Simulation summary

Q: What does r2SCAN meta-GGA give for ScPtF$_6$ in P$\bar{1}$?
A: The net magnetic moment is 0.00 μB per formula unit.

Task: estimate the r2SCAN meta-GGA result for Zr$_3$GeN in Cmcm.
Answer: net magnetic moment 0.00 μB per formula unit

Q: What does r2SCAN meta-GGA give for Cu$_3$NiMg$_2$ in R$\bar{3}$m?
A: The net magnetic moment is 0.00 μB per formula unit.

Q: What does DFT (PBEsol) give for FeRuCTe in Pmn2$_1$?
A: The net magnetic moment is 0.00 μB per formula unit.

Q: What does HSEsol give for Li2MgGeSe4 in I-4?
A: The net magnetic moment is 0.00 μB per formula unit.

Task: estimate the r2SCAN meta-GGA result for Au5BO4 in C2.
Answer: net magnetic moment 0.00 μB per formula unit

Task: estimate the DFT (PBEsol) result for HfTa3Ni3Al5 in Cm.
Answer: net magnetic moment 0.00 μB per formula unit

Q: What does r2SCAN meta-GGA give for La4Au2O9 in Pbcn?
A: The net magnetic moment is 0.00 μB per formula unit.

Task: estimate the revTPSS result for Mn$_2$SeTe in P2/m.
Answer: net magnetic moment 0.00 μB per formula unit

Q: What does r²SCAN+U give for CaCoTiAs$_3$O$_{12}$ in R3c?
A: The net magnetic moment is 0.00 μB per formula unit.

Q: What does r2SCAN meta-GGA give for CuGeAsTe in Pmn2$_1$?
A: The net magnetic moment is 0.00 μB per formula unit.

Task: estimate the DFT (PBEsol) result for NaZnAsO4 in I-4.
Answer: net magnetic moment 0.00 μB per formula unit